Crystal & Symmetry & System & Functional & Remark & Result \\
\hline
tetragonal V$_2$MoAu & P4/mmm & - & DFT (PBEsol) & - & lowest zone-center optical phonon frequency (negative if imaginary) 119.2 cm⁻¹ \\
rhombohedral PbSnO$_3$ (lead metastannate) & R-3c & - & r2SCAN meta-GGA & - & lowest zone-center optical phonon frequency (negative if imaginary) -65.17 cm⁻¹; mean electronic dielectric constant ε$_∞$ 5.593; isotropically averaged refractive index n(λ → ∞) 2.365; birefringence Δn (n$_e$ − n$_o$) -0.029 \\
RbRhSe2 & R3m & - & r2SCAN meta-GGA & - & lowest zone-center optical phonon frequency (negative if imaginary) 74.22 cm⁻¹; Tr(κ$_L$)/3 at 300 K 5.383 W/m-K; phonon thermal conductivity perpendicular to the c-axis at 300 K 6.855 W/m-K; lattice contribution to the c-axis thermal conductivity at 300 K 2.441 W/m-K; average κ$_L$ at 300 K (isotopically pure) 5.480 W/m-K \\
tetragonal TiCu$_2$Ga & P4/mmm & - & SevenNet-l3i5 (machine-learned potential) & - & lowest zone-center optical phonon frequency (negative if imaginary) 109.4 cm⁻¹ \\
monoclinic In$_3$AsS$_3$ & Cm & - & r²SCAN+D4 & - & lowest zone-center optical phonon frequency (negative if imaginary) 32.48 cm⁻¹ \\
monoclinic Sn$_3$S$_5$Se & Cm & - & rVV10 & - & lowest zone-center optical phonon frequency (negative if imaginary) 46.78 cm⁻¹ \\
orthorhombic BaSnZnSb$_2$ & Cmc2$_1$ & at 3 gigapascals & r2SCAN meta-GGA & - & lowest zone-center optical phonon frequency (negative if imaginary) 45.97 cm⁻¹ \\
tetragonal CoCu$_2$SiSe$_4$ & I-42m & - & DFT (PBEsol) & not the ground state & lowest zone-center optical phonon frequency (negative if imaginary) 67.33 cm⁻¹ \\
hexagonal LiVTe$_2$ & P6$_3$/mmc & -1% equibiaxial strain in (0001) & BEEF-vdW & doubtful: the result may have an error that comes from the set-up or the analysis & lowest zone-center optical phonon frequency (negative if imaginary) 35.23 cm⁻¹ \\
tetragonal LuInV$_2$O$_8$ & I-4 & - & HSE06 hybrid DFT & - & lowest zone-center optical phonon frequency (negative if imaginary) 118.3 cm⁻¹ \\
tetragonal IrNi & I4$_1$/amd & - & DFT (PBEsol) & - & lowest zone-center optical phonon frequency (negative if imaginary) 151.9 cm⁻¹ \\
trigonal Cs$_2$PdF$_6$ & P-3m1 & at 5 gigapascals & DFT (PBEsol) & - & lowest zone-center optical phonon frequency (negative if imaginary) 77.13 cm⁻¹; mean electronic dielectric constant ε$_∞$ 3.023; isotropically averaged refractive index n(λ → ∞) 1.739; birefringence Δn (n$_e$ − n$_o$) -0.029 \\
monoclinic YLu$_2$F$_3$Br$_6$ & C2/m & -0.5% axial strain in the [001] direction & rVV10 & - & lowest zone-center optical phonon frequency (negative if imaginary) 40.52 cm⁻¹ \\
C15 ZrCr$_2$ & Fd-3m & - & r2SCAN meta-GGA & - & lowest zone-center optical phonon frequency (negative if imaginary) 189.3 cm⁻¹ \\
rhombohedral BaB$_2$PbO$_6$ & R-3 & +3% equibiaxial strain in (10-10), other strain components zero & r2SCAN meta-GGA & - & lowest zone-center optical phonon frequency (negative if imaginary) 70.47 cm⁻¹; mean electronic dielectric constant ε$_∞$ 3.638; isotropically averaged refractive index n(λ → ∞) 1.907 \\
orthorhombic Hf$_2$Co$_2$Zn & Immm & - & SevenNet-l3i5 (machine-learned potential) & - & lowest zone-center optical phonon frequency (negative if imaginary) 90.79 cm⁻¹ \\